Calculated properties

According to DFT-r2SCAN, Cu3N in Pm-3m, no. 221 has a mean static relative permittivity εs of 12.9, a mean polar optical phonon energy of 84 meV and a ⟨ħω_ph⟩ of 33 meV.

At the DFT-r2SCAN level, Cu3NbSe2S2 in Cmm2, no. 35 shows a mean static relative permittivity εs of 6.9, a mean polar optical phonon energy of 42 meV and a ⟨ħω_ph⟩ of 23 meV.